Computed values

When Zr5Co4Ni in P4/mmm is calculated with PBE, the net moment per formula unit is 0.00 μB. We ran r²SCAN+U on CsTl2NpI8 in P-1 and found that its magnetic moment per formula unit is 3.0 μB. We ran r²SCAN+rVV10 on arsenic pentafluoride in P63/mmc and found that its total magnetization per formula unit is 0.00 Bohr magnetons. We ran HISS on Nd3SnN in Pm-3m (remark: other calculations of this phase find no net moment) and found that its magnetic moment is 10.00 μB per formula unit. We ran PBEsol on RuCu2Ag in F-43m (remark: another spin order may be lower) and found that its total magnetization per formula unit is 1.38 Bohr magnetons. When Li2MnF5 in C2/c is calculated with r²SCAN+U, the net magnetic moment is 0.00 μB per formula unit. When DyAu4In in F-43m is calculated with PBE (remark: 4f moments left out), the net magnetic moment is 0.00 μB per formula unit. When Sr2SbO2(PO4) in P21 is calculated with r2SCAN, the total magnetic moment is 0.00 μB/formula unit. We ran PBEsol+SOC on YU3Bi4 in Pm-3m (remark: another spin order may be lower) and found that its total spin moment is 6.72 μB per formula unit. We ran PBEsol on La2SnGe2 in P4/mbm and found that its total magnetic moment is 0.00 μB/formula unit. We ran r2SCAN on Cu2CdSnSeS3 in Cm and found that its M_tot is 0.00 μB per formula unit. We ran SOGGA11 on TaMoCo3Cu in R3m (remark: another spin order may be lower) and found that its net magnetic moment is 1.90 μB per formula unit. When Cs3NaIrO6 in R-3c is calculated with r2SCAN, the total magnetic moment is 0.00 μB per formula unit. When Ti2NbVO8 in Immm is calculated with PBEsol (remark: another spin order may be lower), the net magnetic moment is 2.00 μB per formula unit. We ran r2SCAN on Cu2ZnTiSe4 in I-42m and found that its magnetic moment is 0.00 μB/formula unit. We ran LDA on MnZn3 in Pm-3m (remark: not the ground state) and found that its total magnetic moment per formula unit is 2.45 μB.